Sr2CP2ClBr (space group Cm) by HSE06 -> formation energy -1.17 eV/atom
monoclinic ZnMoO4 by HSE06 -> formation energy -1.83 eV/atom [observed: ZnMoO4 (P-1): formation enthalpy = -1139.7 kJ/mol]
C6H5O3PSn (space group Cc) by r2SCAN+rVV10 -> elastic constant (C44) 12.1 GPa, elastic constant (C55) 17.3 GPa, elastic constant (C66) 11.1 GPa, elastic constant (C15) 5.4 GPa, elastic constant (C25) 1.8 GPa, elastic constant (C35) 4.1 GPa
Cs2PdNiH6 (space group P-3m1) by PBEsol -> volume 16.3 Å³/atom
Cu2ScAlO4 (space group P-3m1) by r2SCAN -> electrons per atom (filled shells, O 2p) 5.1, band centre from the valence band top (filled shells, O 2p) -4.65 eV
Pd6AuSb (space group P-6m2) by r2SCAN -> resistivity times mean free path along worst axis 24.0 ×10⁻¹⁶ Ω m²
NaZnAs (space group P4/nmm) by r2SCAN -> volume 20.2 Å³/atom
RbNa2Ag3P2 (space group R-3m) by r2SCAN -> bulk modulus 34 GPa
Ca2PdNiZn (space group Imm2), (001) in-plane biaxial strain of +1.5% by PET-OMat-S (machine-learned potential) -> lowest optical phonon at the zone centre (negative if imaginary) 83.44 cm⁻¹
KCO2N6 (space group P-1) by r2SCAN -> electrons per atom (filled shells, K 3p) 6.0, band centre from the valence band top (filled shells, K 3p) -11.21 eV, electrons per atom (filled shells, C 2p) 2.3, band centre from the valence band top (filled shells, C 2p) -6.29 eV, electrons per atom (filled shells, O 2p) 4.5, band centre from the valence band top (filled shells, O 2p) -2.83 eV
SrCaMg2In4 (space group R-3m) by r2SCAN (remark: metallic, and in good metals electrons carry most of the heat) -> bulk over shear modulus 1.77, longitudinal sound speed 3.57 km/s, transverse sound speed 2.02 km/s, mean sound speed 2.25 km/s, Debye temperature 220 K, minimum lattice thermal conductivity 0.46 W/(m K)
CrW2Se2S4 (space group R3m) by r2SCAN+rVV10 -> energy above hull 59 meV/atom, cohesive energy 5.03 eV/atom, density 6.96 g/cm³, formation energy with spin-orbit coupling -0.767 eV/atom